{"formula": "rhombohedral ZnPd₃Mg₄", "sg": "R3̄m", "xc": "HSE06", "unit cell volume (hexagonal axes, 24 atoms) [Å³]": 391.7, "volume per atom [Å³]": 16.32}
{"formula": "monoclinic Zr₆C₅O", "sg": "C2/m", "xc": "HSE06", "volume of the conventional unit cell [Å³]": 305.8, "number of atoms in the cell": 24, "volume per atom [Å³]": 12.74}
{"formula": "monoclinic PbCs", "sg": "C2/c", "xc": "PBE", "unit cell volume (32 atoms) [Å³]": 1712, "volume per atom [Å³]": 53.50}
{"formula": "monoclinic InScN₂", "sg": "C2/m", "xc": "PET-MAD-S 1.6+D3(BJ) (machine-learned potential)", "unit-cell volume [Å³]": 283.0, "number of formula units Z": 6}
{"formula": "tetragonal Co₂CeP₂", "sg": "P4/nmm", "xc": "r2SCAN", "conventional cell volume (10 atoms) [Å³]": 142.0}
{"formula": "rhombohedral In₂CuNi₅", "sg": "R3̄m", "xc": "r2SCAN+rVV10", "volume of the unit cell (hexagonal axes) [Å³]": 302.7, "number of atoms in the cell": 24}
{"formula": "rhombohedral W₃Sb₂O₁₂", "sg": "R32", "xc": "r2SCAN+U+rVV10", "unit cell volume (hexagonal axes, 51 atoms) [Å³]": 724.7}
{"formula": "hexagonal GaZn₄Pt₂Si", "sg": "P6̄m2", "xc": "PBEsol", "cell volume V (8 atoms) [Å³]": 121.4}
{"formula": "cubic InCu₄Pd", "sg": "F4̄3m", "xc": "PBEsol", "volume of the conventional unit cell [Å³]": 321.6, "number of atoms in the cell": 24}
{"formula": "PtIrO2", "sg": "R-3m", "xc": "r2SCAN", "volume of the unit cell (hexagonal axes, Z = 3) [Å³]": 148.8, "volume per atom [Å³]": 12.40}
{"formula": "hexagonal Cu₅Ca", "sg": "P6/mmm", "xc": "PBEsol", "unit-cell volume (6 atoms) [Å³]": 87.30}
{"formula": "zircon-type VYbO₄", "xc": "r2SCAN", "remark": "doubtful", "volume of the unit cell (24 atoms) [Å³]": 309.9}
{"formula": "CdHgZn5S7", "sg": "R3m", "xc": "PET-OMAD-S+D3(BJ) (machine-learned potential)", "conventional cell volume (hexagonal axes) [Å³]": 846.6, "number of formula units Z": 3}
{"formula": "Ba2ZnBi2", "sg": "Ibam", "xc": "r2SCAN+rVV10", "conventional cell volume [Å³]": 744.4, "number of formula units Z": 4}
{"formula": "C8H6N3NaO2", "sg": "C2/c", "xc": "r2SCAN+rVV10", "cell volume V [Å³]": 1574, "number of atoms in the cell": 160, "volume per atom [Å³]": 9.840}
{"formula": "orthorhombic MoVNbSi₂", "sg": "Cmmm", "xc": "PBEsol", "conventional cell volume [Å³]": 284.5, "number of formula units Z": 4, "volume per atom [Å³]": 14.23}